r²SCAN+rVV10 run on UOSe (P4/nmm) finished: volume of the unit cell = 106.7 Å³, number of atoms in the cell = 6
r2SCAN meta-GGA run on HfNb5Mo4 (R-3m) finished: volume of the unit cell (hexagonal axes) = 517.5 Å³, number of formula units Z = 3
r2SCAN meta-GGA run on Na5FeO4 (Pmmn) finished: volume of the unit cell (20 atoms) = 282.0 Å³
r2SCAN meta-GGA run on hcp Nb (P63/mmc) finished: volume of the unit cell = 37.10 Å³, number of atoms in the cell = 2
B3LYP run on Ba2Sr2AsSe2I (P2/m) finished: volume of the unit cell (Z = 1) = 302.1 Å³, volume per atom = 37.77 Å³
r²SCAN+rVV10 run on PrRh2B2C (I4/mmm) finished: volume of the unit cell (Z = 2) = 152.3 Å³
AM05 run on Hf5N5O2 (C2/m) finished: volume of the unit cell = 273.9 Å³, number of atoms in the cell = 24, volume per atom = 11.41 Å³
r2SCAN meta-GGA run on SrPt3Ga2 (P6/mmm) finished: volume of the unit cell = 110.2 Å³, number of formula units Z = 1